DFT results

formula; symmetry; theory; result
orthorhombic Cr2SeS2; #71; r²SCAN+rVV10; unit cell volume (Z = 2) 187.4 Å³
WAlO4; C2/m; PBEsol; "unit cell volume 486.0 Å³; number of atoms in the cell 48"